Computed values

Within r²SCAN+rVV10, zirconium(I) iodide (#166) is found to have a plasmonic figure of merit −ε′/ε″ at 633 nm of 0.00, a reflectivity at 633 nm of 35 %, a T_vis (daylight, 10 nm thick film) of 33 % and a polarised reflectance contrast ΔR at 633 nm of 1 points.
Within r2SCAN, RuTaP (#62) is found to have a plasmonic figure of merit −ε′/ε″ at 633 nm of 0.00, a reflectivity at 633 nm of 57 %, a T_vis (daylight, 10 nm thick film) of 15 % and a polarised reflectance contrast ΔR at 633 nm of 7 points.